Crystal, Symmetry, Case, Method, Remark, Result
CaLiN, Pnma, -, r2SCAN, -, shear modulus of elasticity 43.4 GPa; Young's modulus 109 GPa; Poisson's ratio ν 0.26; mass density 2.39 g cm⁻³; bulk modulus B 75.3 GPa; universal anisotropy 0.13
zincblende GaAs, F4̄3m, interstitial tantalum atom, DD-RSH-CAM, -, emission FWHM at 300 K for hole capture in charge state +1 0.26 eV
In₅Bi₃S₁₂, C2/m, "praseodymium replacing bismuth, site 4i at 0.32 0 0.77", r²SCAN with HSE06 band edges, -, ZPL (h⁺ capture at q = +1) 1.08 eV
PuAgKBr₆, P3̄1c, -, r²SCAN+U, -, Vzz(Br) -12.3 ×10²¹ V/m²; bromine electric field gradient (EFG) asymmetry parameter 0.77; unsigned quadrupole coupling constant (QCC) of Br 91.8 MHz; highest nuclear quadrupole resonance frequency of bromine 50.2 MHz
Ca5SnTe6, C2/m, "(131) surface, ending in Ca5SnTe6 over Ca5SnTe6", r²SCAN+rVV10, -, surface energy γ 0.44 J/m²
(100) ordered In₀.₅Al₀.₅S surface, C2, 10.0 Å film, HSE06, -, calculated bandgap energy 1.95 eV
"crystalline RhW/Al₂O₃, interfacial oxygen 7 nm⁻²", -, -, r²SCAN with HSE06 band edges, a learned potential made the glass; doubtful, EF − Ev at the interface 3.07 eV
ZrPbO₃, R3̄c, holes in the valence band, HSE06 + SOC, -, thermoelectric power at 600 K and a carrier density of 1e+18 cm⁻³ 648 μV K⁻¹; thermoelectric power at 600 K and a carrier density of 1e+19 cm⁻³ 450 μV K⁻¹; thermoelectric power at 600 K and a carrier density of 1e+20 cm⁻³ 258 μV K⁻¹; thermoelectric power at 600 K and a carrier density of 1e+21 cm⁻³ 100 μV K⁻¹
Sr₂TiO₉P₂, Cc, at 600 K, r2SCAN, -, 100 × F_cubic/F_harmonic at classical thermal displacements 18; 4ph percentage of the scattering rate of heat-carrying modes 19; percent of lattice heat conduction due to interband phonon tunneling 47
GaIn₄Hf₂, P4/mbm, -, r2SCAN, -, Vzz(Hf) -16.5 ×10²¹ V/m²; hafnium electric field gradient (EFG) asymmetry parameter 0.50; unsigned quadrupole coupling constant (QCC) of Hf 1345 MHz; highest nuclear quadrupole resonance frequency of hafnium 281 MHz; Vzz(In) 17.5 ×10²¹ V/m²; indium electric field gradient (EFG) asymmetry parameter 0.85
AlGaCu, P4/nmm, -, r2SCAN, -, electrical resistivity at 300 K 6.0 micro-ohm cm
Al₂CuSCl₅, Pmna, -, r2SCAN, -, calculated bandgap energy 3.17 eV
spinel Fe₂MgO₄, -, at 300 K, r²SCAN+U, -, "lattice thermal conductivity (kL) 22 W/(m K); lattice thermal conductivity κ_pure of isotopically pure material 22 W/(m K); phonon thermal conductivity κph in grains of size 100 nm 9.5 W/(m K); lattice thermal diffusivity (D_lat) 7.4 mm²/s; isochoric heat capacity per unit volume 2.90 MJ/(m³ K); anharmonic linewidth/frequency (heat-capacity-weighted, %) 1.7"
Sr-hardystonite (ZnSr₂Si₂O₇), -, "(101) face, O (out of SiO₃) termination above Sr, SiO₂ (out of SiO₃) and ZnO", r2SCAN, -, vertical relaxation of surface oxygen (negative towards the centre of the slab) -0.06 Å
IrInSc₂O₈, Cmmm, at 300 K, r2SCAN, -, median free path ℓ of the phonons that carry heat 44 nm; median velocity of the phonons responsible for heat conduction 3.1 km/s; median τ of heat-carrying phonons 11 ps
In₂Mg₅, Cmcm, -, r2SCAN, -, optical reflectivity R at 450 nm 84 %; optical reflectivity R at 550 nm 83 %; optical reflectivity R at 633 nm 82 %; optical reflectivity R at 650 nm 82 %